{"formula": "K₃NaBe₂F₈ (potassium sodium beryllium fluoride)", "sg": "P3̄m1, no. 164", "xc": "r²SCAN+rVV10", "volume of the conventional unit cell [Å³]": 187.6, "number of atoms in the cell": 14}
{"formula": "Pt3Zn3AlIn", "sg": "Amm2", "xc": "MACE-MPA-0 (machine-learned potential)", "volume of the unit cell (Z = 2) [Å³]": 250.5}
{"formula": "YTi₂InC (yttrium titanium indium carbide)", "sg": "P4/mmm, no. 123", "xc": "N12", "conventional cell volume (Z = 1) [Å³]": 86.47}
{"formula": "Y₃Au₂Ga intermetallic", "sg": "P4/mmm, no. 123", "xc": "mBEEF", "unit cell volume [Å³]": 138.2, "number of atoms in the cell": 6}
{"formula": "TiO2", "sg": "C2/m", "xc": "PET-OMat-S (machine-learned potential)", "unit cell volume (18 atoms) [Å³]": 216.3}
{"formula": "Ta₂Se (tantalum selenide)", "sg": "P4/nmm, no. 129", "xc": "SCAN+rVV10", "cell volume V (Z = 2) [Å³]": 112.8}
{"formula": "Ni₃Cu₃In₂ intermetallic", "sg": "R3̄m, no. 166", "xc": "PET-OMat-S (machine-learned potential)", "unit cell volume (hexagonal axes) [Å³]": 326.2, "number of atoms in the cell": 24}
{"formula": "ScTiIr₂ intermetallic", "sg": "Cmmm, no. 65", "xc": "optB88-vdW", "conventional cell volume [Å³]": 127.2, "number of formula units Z": 2, "volume per atom [Å³]": 15.89}